Computed values

| crystal | symmetry | case | method | remark | result |
|---|---|---|---|---|---|
| Ca₂Mg₄Se₃S₃ | #10 | SL with (m, n) = (1, 1) | SCAN | - | volume 20.7 Å3/atom |
| Al substituting for Si at the β-Si₃N₄/Si(111) interface | - | 0.49×10¹⁴ cm⁻² | r²SCAN | an idealized interface; this method failed its lab check | energy of segregation from the silicon interior to the interface -1.00 eV |
| Rb₅AsS₄Br₂ | #38 | - | HSE | - | calculated E_g^dir 3.44 eV |
| ScMnAl | #38 | - | r²SCAN | - | average Bader volume per Sc atom 12.5 Å3; average Bader volume per Mn atom 20.3 Å3; average Bader volume per Al atom 19.6 Å3 |
| CuAu-ordered GaAlN₂ | - | Vac_N⁰, N-rich | r²SCAN | - | defect formation energy 5.12 eV |
| SrAgSF | #129 | Vac_F | r2SCAN with HSE06 band edges | The perfect crystal gains by a distortion that a defect or a carrier set off in another calculation, so it is probably unstable at 0 K, and these numbers are for the undistorted form | transition level ε(+1/0) measured from the VBM 2.30 eV; transition level ε(+1/0) measured down from the CBM 0.01 eV |
| tin tetrafluoride | #217 | - | LDA (VWN) | - | calculated band gap 2.67 eV |
| amorphous SiPAlOx (Si:P:Al = 79:15:6) | - | - | r2SCAN+rVV10 | a learned potential made the glass; the cells have voids | dielectric constant (electronic part) 2.18; static dielectric constant 3.98 |